Calculated properties

compound; symmetry; case; method; result
Sc3Cu2; P4/mmm; (101) surface, 12.6 Å film; r2SCAN meta-GGA; "⟨d_NN⟩ 2.765 Å; film thickness (nucleus to nucleus) 11.73 Å; minimum interatomic distance 2.618 Å"
Cd9Li; P4/mmm; on the lattice of Ag9Li; r2SCAN meta-GGA; "⟨d_NN⟩ 2.808 Å; mean bond length between the Cd site and its 12 nearest neighbours 2.908 Å"
orthorhombic Zr2BN; Cmcm; (100) surface, 8.3 Å thick layer; r2SCAN meta-GGA; "⟨d_NN⟩ 2.091 Å; film thickness (nucleus to nucleus) 6.967 Å; minimum interatomic distance 1.763 Å"
C38-type MnAlGe; -; +1% strain along [100], no Poisson relaxation; DFT (PBEsol); "⟨d_NN⟩ 2.508 Å; minimum distance from Ge to its nearest neighbors 2.499 Å; maximum distance from Ge to its first-shell neighbors 2.737 Å"
GaAl3P2Sb2; Cm; +3% biaxial strain in the (001) plane, other dimensions held; HSE06 hybrid DFT; "⟨d_NN⟩ 2.491 Å; minimum distance from Sb to its nearest neighbors 2.614 Å; maximum distance from Sb to its first-shell neighbors 2.734 Å"
orthorhombic SmSeO3Cl; Pnma; (010) surface, 3.6 Å thick layer; DFT (PBEsol); "⟨d_NN⟩ 1.978 Å; film thickness (nucleus to nucleus) 2.551 Å; minimum interatomic distance 1.714 Å"
trigonal ordered Rb0.5Na0.5ZnAs; P-3m1; in the unit cell of RbNaZn2P2; HSE06 hybrid DFT; "⟨d_NN⟩ 2.686 Å; mean bond length between the As site and its 3 nearest neighbours 2.355 Å"
LiBi4Nb3O14; C2/c; +1.5% shear strain between [001] and [010]; HSE06 hybrid DFT; "⟨d_NN⟩ 1.975 Å; minimum distance from Nb to its nearest neighbors 1.852 Å; maximum distance from Nb to its first-shell neighbors 2.219 Å"
rhombohedral Bi3S4; R-3m; +1.6% biaxial strain in (0001), no Poisson relaxation; r2SCAN+D3(BJ); "⟨d_NN⟩ 2.800 Å; minimum distance from Bi to its nearest neighbors 2.742 Å; maximum distance from Bi to its first-shell neighbors 2.877 Å"
cubic TiMnCoSn; F-43m; +3% biaxial strain in (001), no Poisson relaxation; r2SCAN meta-GGA; "⟨d_NN⟩ 2.660 Å; minimum distance from Mn to its nearest neighbors 2.660 Å; maximum distance from Mn to its first-shell neighbors 2.660 Å"
ZrHfN2; R-3m; on the lattice of YHfN2; r2SCAN meta-GGA; "⟨d_NN⟩ 2.320 Å; mean bond length between the Zr site and its 6 nearest neighbours 2.395 Å"
monoclinic ordered SnS0.5Te0.5; C2/m; in the unit cell of Ge2STe; DFT (PBEsol); "⟨d_NN⟩ 2.781 Å; mean bond length between the Sn site and its 6 nearest neighbours 2.841 Å"